Simulation summary

crystal  symmetry  functional  result
hexagonal TaSnMo2Se8  #187  PBE+D3(BJ)  cell volume 256.8 Å³; number of formula units Z 1; volume per atom 21.40 Å³
tetragonal CaFeIrGe2  #119  r2SCAN meta-GGA  cell volume (10 atoms) 174.8 Å³